Calculated properties

strontium indium germanide SrIn₄Ge₃ (space group P4/mmm, tetragonal)
functional: PBEsol
unit cell volume (8 atoms): 201.9 Å³

SiGe (space group Pmm2, orthorhombic)
functional: PBE
volume of the conventional unit cell: 264.6 Å³
number of formula units Z: 6

Y-Au-In compound YAu₄In (space group F4̄3m, cubic)
functional: RPBE
cell volume: 509.9 Å³
number of formula units Z: 4

Ag2CaGeS2Se2 (space group Fmm2)
functional: HSE06
unit-cell volume (32 atoms): 823.5 Å³

PbBiNiVO₆ (space group R3, rhombohedral)
functional: r2SCAN+U
volume of the unit cell (hexagonal axes): 360.0 Å³
number of formula units Z: 3

Fe-Ni-Pt compound Fe₂Ni₃Pt₃ (space group Pmmm, orthorhombic)
functional: r²SCAN
unit cell volume: 103.4 Å³
number of formula units Z: 1

α-tungsten hemicarbide (space group P3̄m1, trigonal)
functional: r²SCAN
unit cell volume: 37.46 Å³
number of formula units Z: 1

lead tin sulfide Pb₃SnS₄ (space group P4/mmm, tetragonal)
functional: LDA
volume of the unit cell: 193.4 Å³
number of formula units Z: 1

lithium titanium tungsten oxide Li₂TiWO₆ (space group P4/m, tetragonal)
functional: PBEsol
conventional cell volume: 105.1 Å³
number of atoms in the cell: 10
volume per atom: 10.51 Å³

MoSbO₅ (space group P1, triclinic)
functional: r2SCAN+rVV10
unit cell volume (28 atoms): 346.6 Å³
volume per atom: 12.38 Å³

SrHOI (space group P63mc)
functional: r²SCAN
cell volume V (Z = 2): 182.4 Å³

barium protactinium sulfide Ba₂PaS₆ (space group I4̄m2, tetragonal)
functional: r²SCAN
volume of the conventional unit cell (Z = 2): 470.0 Å³

cadmium gallium tin arsenide CdGa₂SnAs₄ (space group I4̄2m, tetragonal)
functional: PBEsol
unit cell volume: 403.4 Å³
number of atoms in the cell: 16
volume per atom: 25.21 Å³

TaVCN (space group P3m1, trigonal)
functional: SevenNet-0 (machine-learned potential)
unit-cell volume (Z = 1): 41.91 Å³

V-Pd-Cu compound V₂PdCu (space group P4/mmm, tetragonal)
functional: mBEEF
unit cell volume: 52.06 Å³
number of atoms in the cell: 4
volume per atom: 13.02 Å³

spinel Sc₂MnSe₄
functional: SevenNet-l3i5 (machine-learned potential)
volume of the unit cell: 1387 Å³
number of formula units Z: 8

Sr2CdGe2OS6 (space group P-421m)
functional: revPBE
unit cell volume (Z = 2): 619.0 Å³
volume per atom: 25.79 Å³

Ta₃Nb₃C₂S₄ (space group P3̄m1, trigonal)
functional: MACE-MPA-0 (machine-learned potential)
volume of the unit cell (12 atoms): 174.3 Å³

Cd5SSe2Te2 (space group R3m)
functional: PET-OMAD-S (machine-learned potential)
cell volume (hexagonal axes): 707.1 Å³
number of formula units Z: 3

Fe-Co-Ni compound Fe₃Co₂Ni (space group P4/mmm, tetragonal)
functional: PET-OMat-S (machine-learned potential)
unit cell volume: 68.76 Å³
number of formula units Z: 1
volume per atom: 11.46 Å³

Pd-Ni-Sn compound PdNi₂Sn (space group P4/mmm, tetragonal)
functional: PET-OMat-S (machine-learned potential)
unit-cell volume: 56.66 Å³
number of atoms in the cell: 4

In₃GaN₃As (space group P3m1, trigonal)
functional: SevenNet-0 (machine-learned potential)
remark: doubtful: it relaxed to a cell whose proportions differ from the given one's by over 8%
conventional cell volume: 139.3 Å³
number of atoms in the cell: 8

Hf-Nb-Cr-Mo compound HfNbCr₂Mo₄ (space group P4/mmm, tetragonal)
functional: PBEsol
cell volume V: 120.0 Å³
number of formula units Z: 1

MgCuO2 (space group Pmn21)
functional: PBEsol
conventional cell volume (8 atoms): 92.13 Å³
volume per atom: 11.52 Å³

cesium silver cadmium oxide CsAgCdO₂ (space group C2/m, monoclinic)
functional: CAM-B3LYP
cell volume V (20 atoms): 426.3 Å³

Mn-Fe-Co compound Mn₂FeCo (space group P4/mmm, tetragonal)
functional: SevenNet-0 (machine-learned potential)
unit cell volume: 89.95 Å³
number of atoms in the cell: 8

β-cadmium tellurite
functional: PBE+D3
conventional cell volume (80 atoms): 1203 Å³

TiNb11 (space group Immm)
functional: MACE-MPA-0 (machine-learned potential)
volume of the conventional unit cell: 435.9 Å³
number of atoms in the cell: 24

copper(I) gallium oxide (CuGaO₂) (space group P4mm, tetragonal)
functional: rev-vdW-DF2
cell volume (4 atoms): 50.54 Å³

Hf-Ti-Zn compound HfTiZn₂ (space group P4mm, tetragonal)
functional: PBEsol
unit cell volume: 65.40 Å³
number of atoms in the cell: 4

double perovskite Ba₂CdWO₆
functional: optB88-vdW
unit cell volume: 600.2 Å³
number of atoms in the cell: 40
volume per atom: 15.00 Å³

ScIrZn2 (space group I4/mmm)
functional: PBEsol
volume of the conventional unit cell (8 atoms): 118.9 Å³